Computed values

PBEsol run on PbCd3SSe3 [P3m1] finished: unit cell volume (Z = 1) = 236.0 Å³
r²SCAN run on B3N2P [P3m1] finished: unit cell volume (Z = 2) = 92.28 Å³